DFT results

We ran r²SCAN+U+rVV10 on CrGe2F6 in C2/c and found that its hole mass (at 2° from a) is 30 m_e.
We ran r²SCAN+rVV10 on HfY3Tl3S8 in R-3m and found that its hole mass (in the ab plane) is 0.82 m_e and its hole mass (along c) is 0.21 m_e.
We ran r²SCAN+U+rVV10 on FeNaBr4 in P-42c and found that its hole mass (in the ab plane) is 19 m_e and its hole mass (along c) is 21 m_e.